DFT results

Fe2AlV3O12 (space group Cmcm) by r2SCAN+U => unit cell volume (Z = 4) 830.2 Å³
ordered SiS0.5Se1.5 (space group Cm) by rVV10 => volume of the conventional unit cell 327.8 Å³, number of atoms in the cell 12
LiCrGeO4 (space group P4122) by r2SCAN => volume of the unit cell 275.8 Å³, number of atoms in the cell 28
ZnIn4SnN6 (space group Cm) by optB88-vdW => cell volume 374.2 Å³, number of formula units Z 2, volume per atom 15.59 Å³
TlAuI2 (space group C2/m) by r2SCAN => cell volume 337.8 Å³, number of atoms in the cell 8
Na2SiS3 (space group Cmc2_1) by PET-MAD-S 1.6 (machine-learned potential) => volume of the unit cell (Z = 4) 571.0 Å³
Zn3InAlO6 (space group R3m) by r2SCAN => cell volume V (hexagonal axes, 33 atoms) 377.8 Å³
Cd3GaN (space group Pm-3m) by PET-OMat-S (machine-learned potential) => unit cell volume (Z = 1) 101.0 Å³
Cu2MoO3 (space group P1) by r2SCAN => unit cell volume (78 atoms) 1012 Å³
Li3Tl5Sb (space group P6_3/mcm) by r2SCAN => volume of the conventional unit cell 456.8 Å³, number of formula units Z 2
Lu2PdAg (space group P4/mmm) by BEEF-vdW => volume of the unit cell (Z = 1) 88.04 Å³, volume per atom 22.01 Å³
Ca3NF3 (space group P2_1/m) by r2SCAN+D3(BJ)-ATM => unit cell volume (14 atoms) 209.4 Å³
CaYAgHgO4 (space group P2/m) by r2SCAN => unit cell volume (Z = 1) 133.8 Å³, volume per atom 16.72 Å³
Sc5AsSe4 (space group Immm) by r2SCAN => cell volume (Z = 2) 408.0 Å³
Ag2CuPO4 (space group P1) by SevenNet-l3i5 (machine-learned potential) => cell volume V (8 atoms) 107.3 Å³
cadmium indium sulfide (CdIn2S4) (space group I-4) by PBEsol => cell volume V 353.1 Å³, number of atoms in the cell 14